| Compound | Space group | Functional | Enthalpy of formation [eV per atom] |
|---|---|---|---|
| LiMn2SnS6 | P-31m | r2SCAN | -0.79 |
| Ni3O2(OH)4 | C2/m | r2SCAN | -1.06 |
| CaNi4Sn2 | I4/mcm | r2SCAN | -0.32 |
| RuCu2AlSi | Cmcm | r2SCAN | -0.38 |
| NaBaNiGa | Cmcm | r2SCAN | -0.24 |
| Ra2LaOsO6 | Fm-3m | HSE06 | -2.43 |
| ScZr2Ni9 | P63/mmc | r2SCAN | -0.41 |
| Li3Cu | Pm-3m | PBE | 0.01 |
| Sm4Fe3GeO12 | P1 | HSE06 | -2.66 |
| Y3Cl7 | P3m1 | r2SCAN+D4 | -2.37 |
| InNbO3 | I41md | r2SCAN | -2.29 |
| Ge2C | I41/amd | PBEsol | 0.59 |
| Li5Fe2N4 | I222 | PBE | -0.40 |
| TiAgCuAl | P4mm | r2SCAN | -0.16 |
| Ba3SbF4 | Pbam | r2SCAN+rVV10 | -3.46 |
| FeInN2 | Pna21 | r2SCAN | -0.07 |